DFT (r2SCAN) run on SrNi5P3 in Cmcm finished: unit cell volume = 482.8 Å³, number of formula units Z = 4
DFT (PBEsol) run on SiC7 in P-43m finished: conventional cell volume = 54.51 Å³, number of formula units Z = 1, volume per atom = 6.814 Å³
DFT (r2SCAN) run on LiCu2Zn2 in I4/mmm finished: unit cell volume = 128.2 Å³, number of atoms in the cell = 10
LAK run on Na2ZnGe2Se6 in I4/mcm finished: cell volume V (44 atoms) = 1216 Å³
DFT (LDA) run on Ba3P in C2/m finished: cell volume V = 763.5 Å³, number of atoms in the cell = 16
vdW-DF3-opt1 run on TaAu5 in C2/m finished: volume of the unit cell = 208.2 Å³, number of atoms in the cell = 12, volume per atom = 17.35 Å³
r²SCAN+U run on TiV(BO3)2 in R-3 finished: unit cell volume (hexagonal axes, Z = 3) = 277.2 Å³
hybrid DFT (HSE06) run on Hg2Mg2Se3Te in P-4m2 finished: unit-cell volume = 233.7 Å³, number of atoms in the cell = 8
DFT (r2SCAN) run on Ca5Ge3H in I4/mcm finished: cell volume (Z = 4) = 860.8 Å³, volume per atom = 23.91 Å³
GAM run on MgAl2O4 in Imma finished: unit cell volume (Z = 4) = 267.1 Å³
rVV10 run on Ca2AsPS6 in R3 finished: cell volume (hexagonal axes, Z = 3) = 733.5 Å³
DFT (PBEsol) run on Ni4Cu3Zn in I4/mmm finished: unit cell volume (16 atoms) = 175.3 Å³
DFT (PBEsol) run on LiNbO3 in P4mm finished: unit cell volume = 61.90 Å³, number of atoms in the cell = 5
DFT (PBEsol) run on Pd5Li in Cmmm finished: volume of the conventional unit cell (Z = 2) = 169.0 Å³, volume per atom = 14.09 Å³
DFT (r2SCAN) run on Ni2NbIn in Fm-3m finished: unit cell volume (16 atoms) = 231.4 Å³
DFT (r2SCAN) run on Sr3Ca2Pt4Zn2P6 in P-3m1 finished: unit-cell volume = 353.6 Å³, number of atoms in the cell = 17
mBEEF run on Ga4AlBN6 in R3 finished: cell volume V (hexagonal axes, Z = 3) = 364.1 Å³
rVV10 run on Cr2S3Se in P3m1 finished: unit cell volume = 104.9 Å³, number of formula units Z = 1
DFT (r2SCAN) run on Na3BS3 in C2/c finished: unit-cell volume = 573.4 Å³, number of formula units Z = 4
B3LYP run on TiAu2 in I4/mmm finished: unit cell volume = 107.6 Å³, number of formula units Z = 2, volume per atom = 17.94 Å³
revTPSS run on K3Cr2P3S12 in P21/c (remark: it relaxed far from the starting structure) finished: unit cell volume = 2290 Å³, number of formula units Z = 4
SevenNet-l3i5 (machine-learned potential) run on CaSc2SnO6 in R-3 finished: cell volume (hexagonal axes) = 407.7 Å³, number of atoms in the cell = 30, volume per atom = 13.59 Å³
DFT (PBEsol) run on L10 MnPd in P4/mmm finished: unit-cell volume (Z = 1) = 27.93 Å³
DFT (PBEsol) run on TaSbSe5 in P2/m finished: conventional cell volume (Z = 2) = 382.1 Å³, volume per atom = 27.30 Å³